Computed values

Task: estimate the r²SCAN result for La2CoNi2 (space group Immm, orthorhombic).
Answer: size of the Co NMR quadrupolar coupling CQ 15.4 MHz, frequency of the uppermost Co NQR line 3.23 MHz, Vzz(Ni) -2.38 ×10²¹ V/m², asymmetry parameter η of the Ni EFG tensor 0.92, size of the Ni NMR quadrupolar coupling CQ 9.33 MHz and frequency of the uppermost Ni NQR line 5.28 MHz